formula  symmetry  method  remark  result
MnCo5Ga2  P4/mmm  r2SCAN  not an altermagnet  current spin polarization along the optimal direction 0.00 %; maximum altermagnetic splitting ΔE_max 0.00 eV; average altermagnetic (AM) splitting of opposite-spin bands 0.000 eV
Tb3Fe2Si3  Cmcm  r2SCAN  -  current spin polarization along the optimal direction 0.00 %; maximum altermagnetic splitting ΔE_max 0.00 eV; average altermagnetic (AM) splitting of opposite-spin bands 0.000 eV; energy by which the lowest altermagnetic ordering is favored over its best non-AM competitor -60.1 meV per magnetic atom
Y3Fe4Al2  P-1  r2SCAN  not an altermagnet  current spin polarization along the optimal direction 0.00 %; maximum altermagnetic splitting ΔE_max 0.00 eV; average altermagnetic (AM) splitting of opposite-spin bands 0.000 eV
GeTcO4  P2/c  r2SCAN  not an altermagnet  current spin polarization along the optimal direction 0.00 %; maximum altermagnetic splitting ΔE_max 0.00 eV; average altermagnetic (AM) splitting of opposite-spin bands 0.000 eV